- CoCuTi in I4mm, #107: PBEsol+DMFT γ_el 11.004 mJ/(mol K²)
- Co3PdNi in Cmcm, (010) surface, 11.2 Å film: PBEsol+DMFT γ_el 83.00 mJ/(mol K²)
- Al2Cu4Pd in I4/mmm, #139: r²SCAN convex hull distance ΔE_hull 48 meV per atom, cohesive energy (E_coh) 4.17 eV per atom, total DOS at the Fermi energy 0.29 per eV per atom, band-structure Sommerfeld coefficient γ_band 4.83 mJ/(mol K²), density 7.78 g/cm^3
- S3ScSr2 in P-3m1, #164: r²SCAN convex hull distance ΔE_hull 89 meV per atom, cohesive energy (E_coh) 5.01 eV per atom, total DOS at the Fermi energy 0.32 per eV per atom, band-structure Sommerfeld coefficient γ_band 4.50 mJ/(mol K²), density 3.72 g/cm^3
- Mn4MoTa in F-43m, #216: r²SCAN convex hull distance ΔE_hull 110 meV per atom, cohesive energy (E_coh) 4.38 eV per atom, total DOS at the Fermi energy 1.03 per eV per atom, band-structure Sommerfeld coefficient γ_band 14.58 mJ/(mol K²), density 9.77 g/cm^3, formation energy per atom including spin-orbit coupling 0.036 eV per atom
- GeLaSn2 in P4/mmm, #123: r²SCAN convex hull distance ΔE_hull 80 meV per atom, cohesive energy (E_coh) 4.07 eV per atom, total DOS at the Fermi energy 0.57 per eV per atom, band-structure Sommerfeld coefficient γ_band 5.40 mJ/(mol K²), density 7.24 g/cm^3, formation energy per atom including spin-orbit coupling -0.488 eV per atom
- amorphous Ir39Ti33Zr28: r²SCAN (remark: a learned potential made the glass) S_vib(300 K) 4.45 k_B per atom, zero-point vibrational energy 28.2 meV per atom
- O30Ti7W6 in P1, #1: r2SCAN+U convex hull distance ΔE_hull 68 meV per atom, total DOS at the Fermi energy 0.011 per eV per atom, band-structure Sommerfeld coefficient γ_band 1.3 mJ/(mol K²), density 6.03 g/cm^3, density of states at the Fermi level with spin-orbit coupling 0.012 per eV per atom
- Bi2Cl7Tl in P-1, #2: r2SCAN+rVV10 Cv (T = 50 K) 118 J/(mol K), Cv (T = 100 K) 186 J/(mol K), Cv (T = 200 K) 229 J/(mol K), Cv (T = 298 K) 240 J/(mol K), Cv (T = 600 K) 247 J/(mol K), Cv (T = 1000 K) 249 J/(mol K)
- hexagonal close-packed nickel (10-11) (Ni), 3.7 Å film: PBEsol+DMFT γ_el 43.68 mJ/(mol K²)
- Ga2Ni6Tm3 in Im-3m, #229: r²SCAN convex hull distance ΔE_hull 0.0 meV per atom, total DOS at the Fermi energy 0.55 per eV per atom, band-structure Sommerfeld coefficient γ_band 14.3 mJ/(mol K²), density 9.91 g/cm^3
- Ba4Bi8Ga in Pmm2, #25: r2SCAN+rVV10 convex hull distance ΔE_hull 57 meV per atom, cohesive energy (E_coh) 3.19 eV per atom, total DOS at the Fermi energy 0.38 per eV per atom, band-structure Sommerfeld coefficient γ_band 11.7 mJ/(mol K²), density 8.22 g/cm^3, formation energy per atom including spin-orbit coupling -0.722 eV per atom
- Co3Ni8 in C2/m, #12: r2SCAN, harmonic vibrational entropy S_vib at 298 K (r2SCAN) 293 J/(mol K), r2SCAN wavenumber of the highest optical mode at Γ excluding the non-analytical term 285 cm^-1, r2SCAN imaginary soft-mode frequency (most negative value, 0 if none) 0 cm^-1, lowest zone-centre optical mode frequency calculated with r2SCAN (negative if imaginary) 117 cm^-1, r²SCAN mean phonon frequency 211 cm^-1, zero-point energy (r2SCAN) 39.2 meV per atom
- AlCa2O6Pt in P21/c, #14: r²SCAN convex hull distance ΔE_hull 42 meV per atom, cohesive energy (E_coh) 5.41 eV per atom, total DOS at the Fermi energy 0.43 per eV per atom, band-structure Sommerfeld coefficient γ_band 10.2 mJ/(mol K²), density 6.12 g/cm^3, formation energy per atom including spin-orbit coupling -2.381 eV per atom
- AlCr5Se8 in F-43m, #216: r²SCAN phonon entropy at 50 K 38 J/(mol K), phonon entropy at 100 K 136 J/(mol K), phonon entropy at 200 K 314 J/(mol K), phonon entropy at 298 K 438 J/(mol K), phonon entropy at 600 K 673 J/(mol K), phonon entropy at 1000 K 850 J/(mol K)
- NbW7 in P4/mmm, #123: PBEsol+DMFT γ_el 7.104 mJ/(mol K²)